We ran LDA on Zn2AsN3 (Cmc21) and found that its calculated smallest direct gap is 1.774 eV.
When KFr₃Br₄ (#65) (under uniaxial strain of +3% in the [010] direction) is calculated with DD-r2SCANH, the calculated smallest direct gap is 6.707 eV.
When AgCuB₂S₂Se₂ (#5) (+1.6% (010) biaxial strain) is calculated with HSE06, the calculated smallest direct gap is 2.768 eV.
We ran PBEsol on the (100) surface of PbO2 (Pnma) (8.1 Å film) (remark: doubtful: the gap is so narrow that the bands may be crossed or inverted) and found that its calculated smallest direct gap is 0.271 eV.
When alpha-Ga4GeO8 (C2/m) is calculated with r2SCANh, the calculated smallest direct gap is 4.013 eV.
When Al2NP (Pmc21) is calculated with ωB97X, the calculated smallest direct gap is 6.468 eV.
We ran PBE0 on C₆H₁₀N₄O (#2) and found that its calculated smallest direct gap is 5.906 eV.
We ran HSE06 on elpasolite BiAgCs₂Cl₆ and found that its calculated smallest direct gap is 3.821 eV.